First-principles data

1. BeSO4 (I-4), -2% biaxial strain in the (001) plane: HSE06@PBE calculated VBM–CBM gap 9.09 eV
2. half-Heusler FeTiSb: DFT-r2SCAN calculated VBM–CBM gap 0.00 eV
3. antifluorite Li2Se, +2% biaxial strain in the (111) plane: GW (G₀W₀@PBE) calculated VBM–CBM gap 4.45 eV
4. Sr2TiSiO6 (Fm-3m): evGW0 calculated VBM–CBM gap 4.99 eV
5. NaH (Fm-3m): GW (G₀W₀@PBE) calculated VBM–CBM gap 6.13 eV
6. NbTaN (P3m1), +0.5% uniaxial strain along [0001]: DFT-PBE calculated VBM–CBM gap 0.00 eV
7. w-BN (P63mc), -1.6% biaxial strain in the (11-20) plane: HSE06@PBE calculated VBM–CBM gap 6.49 eV; vs lab value: unstrained BN (h-BN, P63/mmc): band gap 5.97 eV (approximate)
8. AlFeO3 (R32): r2SCAN+U calculated VBM–CBM gap 2.37 eV
9. ZnO (F-43m), +2.4% biaxial strain in the (001) plane, other dimensions held: DFT-PBE calculated VBM–CBM gap 0.53 eV; vs lab value: unstrained ZnO (zinc blende, F-43m): band gap 3.27 eV
10. AlInGa6N8 (P-42m), -1% biaxial strain in the (001) plane: DFT-PBEsol calculated VBM–CBM gap 1.55 eV
11. Sn2GeSi7 (Cm), -1% biaxial strain in the (010) plane: HSE06@PBE calculated VBM–CBM gap 0.94 eV
12. Cs2AgInI6 (Fm-3m): DFT-HSE06 calculated VBM–CBM gap 0.17 eV